DFT results

amorphous Ga0.8Sr0.2O1.4 on GaN by r2SCAN with hybrid band edges (remark: a learned potential made the glass) → hole barrier height 1.276 eV